Calculated properties

Cd3In2SnO8 (cadmium indium tin oxide) (Cm, no. 8); SevenNet-l3i5+D3(BJ) (machine-learned potential); unit cell volume (Z = 2) 407.7 Å³; volume per atom 14.56 Å³
RuCoAl (Cmcm); r2SCAN meta-GGA; unit cell volume (12 atoms) 154.9 Å³
YPtP (yttrium platinum phosphide) (P63/mmc, no. 194); r2SCAN meta-GGA; unit cell volume (6 atoms) 114.1 Å³; volume per atom 19.01 Å³
In8Se5S3 (P3m1); PBE+D3(BJ); unit cell volume 452.7 Å³; number of formula units Z 1; volume per atom 28.29 Å³
LuZrTi2P2 (lutetium zirconium titanium phosphide) (I4mm, no. 107); HSE06 hybrid DFT; unit cell volume (12 atoms) 204.2 Å³
zinc metagermanate (C2/m, no. 12); rigid-ion Morse (force field); unit cell volume 211.3 Å³; number of formula units Z 4
HgCd2SeS2 (Cmc21); r2SCAN+rVV10; unit cell volume 631.2 Å³; number of formula units Z 4; volume per atom 26.30 Å³
GaB2Sb3 (P3m1); DFT-LDA; unit cell volume 124.1 Å³; number of formula units Z 1